Computed values

Within r2SCAN+SOC, trigonal LaDyCu$_{2}$Si$_{2}$ in P$\bar{3}$m1, #164 is found to have a largest spin moment on one atom of 4.569 μB and a largest orbital moment on one atom, in size of 0.953 μB.

tetragonal CaAgSeF in P4/nmm, #129 was studied in DFT (r2SCAN), where its bulk modulus equals 66 GPa.

Within r2SCAN+rVV10, K2LiTl3I6 in C2/m is found to have an energy above hull of 33 meV/atom, a cohesive energy of 2.73 eV/atom, a density of 5.10 g/cm³ and a formation energy with spin-orbit coupling of -1.072 eV/atom.

fluorite-type radium fluoride was studied in DFT (r2SCAN), where its bulk modulus equals 55 GPa.

Within DFT (r2SCAN), tetragonal Zr$_{2}$TaAl$_{2}$ in P4/mbm, #127 is found to have a mean Bader charge (Zr) of 1.16 e, a mean Bader charge (Ta) of -0.34 e and a mean Bader charge (Al) of -0.98 e.

tetragonal Sr$_{2}$Zn$_{3}$GaGe$_{4}$ in P$\bar{4}$m2, #115 was studied in DFT (r2SCAN), where its wavelength (dip in reflectance) equals 720 nm and its reflectance (dip in reflectance) equals 50 %.

tetragonal Mg$_{6}$AlSn in P4/mmm, #123 was studied in DFT (r2SCAN), where its reflectance (450 nm) equals 80 %, its reflectance (550 nm) equals 77 %, its reflectance (633 nm) equals 76 % and its reflectance (650 nm) equals 75 %.

Within WC, cubic ordered Hf$_{0.5}$Ti$_{0.5}$Cl$_{3}$ in Fm$\bar{3}$m, #225 is found to have a net moment of 0.25 μB per atom.

Within HSE06 with spin–orbit coupling, free holes in tetragonal In$_{2}$GeSe in I$\bar{4}$2d, #122 is found to have a Seebeck coefficient at 600 K (doping 1e+18 per cm³) of 458 μV/K, a Seebeck coefficient at 600 K (doping 1e+19 per cm³) of 456 μV/K, a Seebeck coefficient at 600 K (doping 1e+20 per cm³) of 268 μV/K and a Seebeck coefficient at 600 K (doping 1e+21 per cm³) of 108 μV/K.

Within r2SCAN with HSE06 band edges, N on O's site in Sr6ScAl(BO3)6 in R-3 (site 18f at 0.03 0.88 0.14, in the growth that favours it most) is found to have a formation energy with Fermi level at valence band top (charge +1) of 1.56 eV, a formation energy with Fermi level at valence band top (charge 0) of 2.36 eV and a formation energy with Fermi level at valence band top (charge -1) of 5.21 eV.

An arsenic substitutional on tellurium (next to 1 In and 2 Sb) in a sheet of BiInSb$_{2}$Te$_{6}$ (1 in 12) was studied in DFT-LDA (remark: doubtful), where its work function equals 5.36 eV.

Within DFT (PBEsol), Ti2VMoN2 in Imm2 (-1% uniaxial strain along [001]) is found to have a lowest optical phonon at the zone centre (negative if imaginary) of 161.7 cm⁻¹.

Within DFT (r2SCAN), orthorhombic LiSr$_{2}$InGe$_{2}$ in Pnma, #62 is found to have a shear modulus of 34.2 GPa, a Young's modulus of 80.8 GPa, a Poisson ratio of 0.18, a density of 4.85 g/cm³, a hydrostatic bulk modulus of 42.0 GPa and a universal anisotropy index of 0.16.

monoclinic La$_{8}$Co$_{2}$N in C2/m, #12 was studied in DFT (r2SCAN), where its elastic constant (C46) equals 1.3 GPa.

hexagonal HfSSe in P6$_{3}$mc, #186 (+0.75% uniaxial strain along [1-100]) was studied in GW (G0W0@r2SCAN), where its calculated smallest direct gap equals 2.607 eV.

monoclinic KLiPuBr$_{5}$ in C2/c, #15 was studied in r2SCAN+U, where its mean Bader charge (K) equals 0.88 e, its mean Bader charge (Li) equals 0.90 e, its mean Bader charge (Pu) equals 1.96 e and its mean Bader charge (Br) equals -0.75 e.